| Compound | Space group | System | Theory | Remark | Result |
|---|---|---|---|---|---|
| Cs2ZrSe3 | Cmcm | - | r²SCAN and r²SCAN+rVV10 | - | static dielectric constant 9.7 |
| AuNiAs2 | P-3m1 | - | r²SCAN | metallic, and in good metals electrons carry most of the heat | bulk over shear modulus 9.78; longitudinal sound speed 3.75 km/s; transverse sound speed 1.12 km/s; mean sound speed 1.28 km/s; Debye temperature 148 K; minimum lattice thermal conductivity 0.50 W/(m K) |
| film of hexagonal BaAgSb(10-10) on tetragonal CdZnTe2(100) [zincblende (110)] | - | - | r²SCAN+rVV10 | - | work of separation 0.43 J/m²; shortest distance across 2.68 Å; interface dipole -0.64 eV |
| InPd12Mn3 | P4/mmm | - | r²SCAN | - | magnetic moment 0.93 μB/atom |
| InTi2C MAX phase | - | - | optB86b-vdW | - | formation energy -0.74 eV/atom |
| chalcopyrite ZnSiSb2 | - | gap: own, wavelength: 589, thickness: 500 | r²SCAN with independent particles and r²SCANh's gap, where absorption reaches 1 per μm | by direct transitions alone, 0.32 eV above the indirect gap | photon energy at which absorption reaches 1 per μm 1.57 eV |
| Zn4AuEr | F-43m | - | GGA-PBEsol | - | magnetic moment 0.40 μB/atom |
| SnAg2BaSe3S | P1 | - | r²SCAN+rVV10 and r²SCAN | - | largest shear thickness coupling k2 1.4 %; largest clamped film e31f 0.24 C/m²; largest harvesting figure 0.57 GPa |
| ZnTiTeO6 | P-31c | holes | r²SCAN+SOC | The holes are so heavy that they may hop rather than move in bands, which the calculation assumes | Seebeck coefficient at 900 K (doping 1e+18 per cm³) 887 μV/K; Seebeck coefficient at 900 K (doping 1e+19 per cm³) 689 μV/K; Seebeck coefficient at 900 K (doping 1e+20 per cm³) 490 μV/K; Seebeck coefficient at 900 K (doping 1e+21 per cm³) 291 μV/K |
| wurtzite AlN | - | C–H complex (C_N–H_i) | r²SCAN | C_N–H_i(+4) may not be converged | transition level above valence band (+4/+1) -0.56 eV |
| FePdTeO6 | P42nm | - | r²SCAN+U | - | magnetic moment 0.44 μB/atom |
| film of monoclinic HfO2(10-1) on orthorhombic BeSiN2(010) | - | - | r²SCAN+rVV10 | - | work of separation 2.34 J/m²; shortest distance across 1.58 Å; interface dipole -1.49 eV |
| TiBr3 | R-3 | - | r²SCAN | - | magnetic moment 0.25 μB/atom |
| GaCdSm | P-62m | - | r²SCAN | - | bulk modulus 72 GPa |
| Al3RuLa3Si2 | P-62m | - | r²SCAN | - | volume 22.1 Å³/atom |
| HfInCuTe2S | Cmcm | - | r²SCAN | - | nearest neighbours (Cu–S) 2.32 Å; nearest neighbours (Cu–Te) 2.59 Å; nearest neighbours (Hf–S) 2.64 Å; nearest neighbours (In–S) 3.19 Å |
| C24H36F3NO2 | P1 | - | r²SCAN+SOC | - | valence spin splitting 0.00 meV; conduction spin splitting 0.00 meV |
| non-crystalline Fe0.66Si0.15B0.19 | - | - | r²SCAN | a learned potential made the glass | density 6.803 g/cm³; mean coordination 11.9; mean bond length 2.459 Å; formation energy -0.0590 eV/atom |
| Zr2Se3 | C2/c | - | r²SCAN | - | interband ε2 (3 eV) 6.3; interband ε2 (5 eV) 8.3 |
| Ca6S5Se | C2/m | -2% [100] uniaxial strain | r²SCAN | - | lowest optical phonon at the zone centre (negative if imaginary) 129.2 cm⁻¹; mean electronic relative permittivity 4.697; long-wavelength refractive index (mean over directions) 2.167 |
| Y6PdIn2 | P-62m | - | GGA-PBEsol | - | density of states within about 0.2 eV of the Fermi level 1.475 states/eV per atom |
| CsRu2As2 | I4/mmm | - | r²SCAN | - | resistivity times mean free path along worst axis 85.2 ×10⁻¹⁶ Ω m² |
| InIr2U2 | P4/mbm | - | r²SCAN | - | mean Bader charge (U) 1.48 e; mean Bader charge (Ir) -1.47 e; mean Bader charge (In) -0.02 e |
| AgTl3Te2 | P21/c | - | r²SCAN+rVV10 | - | elastic constant (C46) -3.8 GPa |
| RhAuS2 | C2/c | - | r²SCAN | - | electron mass (at 11° from [101]) 0.26 m_e; electron mass (at 20° from c) 0.29 m_e; electron mass (along b) 0.60 m_e |
| Al3Zr3C5(10-11) | P63/mmc | C-terminated, with Zr beneath | r²SCAN | - | work function 3.70 eV |
| In3Au4AgBa2 | P-4m2 | - | r²SCAN | - | mean Bader basin volume (Ba) 27.5 Å³; mean Bader basin volume (Ag) 22.7 Å³; mean Bader basin volume (Au) 28.9 Å³; mean Bader basin volume (In) 22.4 Å³ |
| film of tetragonal MoSi2(001) on defect chalcopyrite ZnIn2Se4(100) | - | - | r²SCAN+rVV10 | - | shortest distance across 2.30 Å; interface dipole -0.68 eV |
| CaYAgSe2S | Cmcm | - | r²SCAN | - | bulk over shear modulus 2.79; longitudinal sound speed 4.02 km/s; transverse sound speed 1.98 km/s; mean sound speed 2.22 km/s; Debye temperature 231 K; minimum lattice thermal conductivity 0.54 W/(m K) |
| SnAt2 | - | sheet | MGGAC | - | electron affinity 3.53 eV |
| film of cubic GaP(110) on cubic ZnAl2O4(100), coincidence cell 2 | - | - | r²SCAN+rVV10 | - | shortest distance across 1.85 Å |
| CsAs4O6I | P6/mmm | - | r²SCAN+rVV10 | - | nearest neighbours (As–O) 1.81 Å; nearest neighbours (Cs–O) 3.26 Å; nearest neighbours (As–I) 3.62 Å |